WBSe3 (space group #156), temperature: 300
functional: r2SCAN+rVV10
r2SCAN Boltzmann-transport lattice thermal conductivity κl along the best-conducting direction at 300 K: 75.84 W/mK
directionally averaged lattice thermal conductivity κl at 300 K for a monoisotopic composition (Peierls–Boltzmann equation, r2SCAN): 74.27 W/mK
r2SCAN BTE 4ph share of heat-carrying phonon scattering at T = 300 K: 2.8 %
phonon mean free path at 50% cumulative lattice thermal conductivity at 300 K (BTE, r2SCAN): 158.2 nm
a-axis lattice thermal conductivity at 300 K (r2SCAN, phonon BTE): 75.84 W/mK
lattice thermal cond. κ_latt ∥ b (T = 300 K, r2SCAN, Boltzmann eq.): 75.84 W/mK